First-principles data

1. orthorhombic Pb3O4: r2SCAN+rVV10 density ρ 8.99 g/cm^3, energy above the convex hull of competing phases -12 meV per atom, cohesive energy 4.16 eV atom⁻¹ [experiment: Pb3O4 (minium, P42/mbc): density 9.1 g/cm³ (given as specific gravity); Pb3O4 (tetragonal, P42/mbc): cohesive energy 3.3927 eV per atom (0 K)]
2. NaFeSiF7 (space group No. 74): r²SCAN density ρ 2.98 g/cm^3, cohesive energy 4.71 eV atom⁻¹
3. TiTaP (space group No. 189): GGA-PBE density ρ 9.32 g/cm^3, energy above the convex hull of competing phases 121 meV per atom, cohesive energy 6.45 eV atom⁻¹, N(E_F) 1.05 per eV per atom
4. KCrF3 (space group No. 152): r2SCAN+U density ρ 3.37 g/cm^3, energy above the convex hull of competing phases 40 meV per atom
5. BaMo2O4 (space group P21/m): r2SCAN+U density ρ 5.99 g/cm^3, energy above the convex hull of competing phases 42 meV per atom
6. Re4Os3B3 (space group No. 186): r²SCAN density ρ 18.93 g/cm^3, energy above the convex hull of competing phases 165 meV per atom, cohesive energy 7.40 eV atom⁻¹, N(E_F) 0.48 per eV per atom
7. TeSe2 (space group No. 5): optB86b-vdW density ρ 5.77 g/cm^3, energy above the convex hull of competing phases -9 meV per atom
8. VFeCoBe (space group No. 166): GGA-PBEsol density ρ 7.30 g/cm^3, N(E_F) 0.09 per eV per atom
9. colquiriite-type LiCaGaF6: GGA-PBE density ρ 3.36 g/cm^3, energy above the convex hull of competing phases -18 meV per atom, cohesive energy 4.62 eV atom⁻¹
10. TlAgF4 (space group No. 119): r2SCAN+rVV10 density ρ 5.71 g/cm^3, cohesive energy 3.18 eV atom⁻¹
11. CaGeF6 (space group No. 148): r²SCAN density ρ 3.28 g/cm^3, cohesive energy 4.71 eV atom⁻¹
12. ICl (space group No. 14): r2SCAN+D4 density ρ 3.86 g/cm^3, energy above the convex hull of competing phases -15 meV per atom [experiment: density 3.85 g/cm³ (α, 273 K)]
13. U3ZrSb5 (space group No. 193): r2SCAN+rVV10 density ρ 10.03 g/cm^3, cohesive energy 4.95 eV atom⁻¹, N(E_F) 0.57 per eV per atom
14. AgGaSiS4 (space group I-4): r²SCAN density ρ 3.68 g/cm^3, energy above the convex hull of competing phases 6 meV per atom, cohesive energy 3.85 eV atom⁻¹
15. BaPdBr6 (space group No. 148): r²SCAN density ρ 4.61 g/cm^3, cohesive energy 2.84 eV atom⁻¹
16. Ca2MgPd3 (space group No. 166): r²SCAN density ρ 5.97 g/cm^3, energy above the convex hull of competing phases 0 meV per atom, cohesive energy 3.72 eV atom⁻¹, N(E_F) 0.32 per eV per atom
17. MnCo3N (space group No. 123): r²SCAN density ρ 7.60 g/cm^3, energy above the convex hull of competing phases 174 meV per atom, cohesive energy 4.50 eV atom⁻¹, N(E_F) 0.66 per eV per atom
18. Ge2Te3I4 (space group No. 164): r2SCAN+D4 density ρ 5.36 g/cm^3, energy above the convex hull of competing phases 31 meV per atom
19. LiCaSb (space group No. 62): r2SCAN+rVV10 density ρ 3.85 g/cm^3, energy above the convex hull of competing phases -89 meV per atom, cohesive energy 3.32 eV atom⁻¹
20. Er2RhPt (space group No. 123): r²SCAN density ρ 13.31 g/cm^3, energy above the convex hull of competing phases 42 meV per atom, N(E_F) 0.45 per eV per atom
21. cubic PtBi2: GGA-PBEsol density ρ 13.41 g/cm^3, N(E_F) 0.30 per eV per atom [experiment: density 13.526 g/cm³ (pyrite, 298 K)]
22. H2SiO (space group No. 11): r2SCAN+D4 density ρ 1.51 g/cm^3, energy above the convex hull of competing phases 80 meV per atom
23. TaNi (space group Pm-3m): r²SCAN density ρ 13.91 g/cm^3, cohesive energy 6.35 eV atom⁻¹, N(E_F) 0.851 per eV per atom
24. (C2H6SBr)2(TeBr6) (space group No. 2): r2SCAN+D4 density ρ 2.92 g/cm^3, energy above the convex hull of competing phases 19 meV per atom
25. TiWC2 (space group No. 194): r²SCAN density ρ 10.50 g/cm^3, cohesive energy 7.57 eV atom⁻¹, N(E_F) 0.087 per eV per atom
26. K3P7 (space group No. 157): r²SCAN density ρ 1.72 g/cm^3, energy above the convex hull of competing phases 129 meV per atom, cohesive energy 3.00 eV atom⁻¹
27. MnAs2O6 (space group No. 162): r2SCAN+U density ρ 5.29 g/cm^3, energy above the convex hull of competing phases -57 meV per atom
28. Na2Au2Si (space group No. 43): r²SCAN density ρ 6.93 g/cm^3, energy above the convex hull of competing phases -41 meV per atom, cohesive energy 3.09 eV atom⁻¹, N(E_F) 0.02 per eV per atom
29. NaRuO2 (space group No. 2), spin-paired calculation: r2SCAN+rVV10 density ρ 6.18 g/cm^3, cohesive energy 4.75 eV atom⁻¹
30. L10 ZrHg (space group P4/mmm): LDA density ρ 12.17 g/cm^3, N(E_F) 0.93 per eV per atom
31. LiRh (space group P-6m2): r²SCAN density ρ 6.95 g/cm^3, cohesive energy 3.68 eV atom⁻¹, N(E_F) 0.54 per eV per atom
32. YbCd2 (space group No. 194): r²SCAN density ρ 9.12 g/cm^3, energy above the convex hull of competing phases 5 meV per atom, cohesive energy 1.75 eV atom⁻¹, N(E_F) 0.72 per eV per atom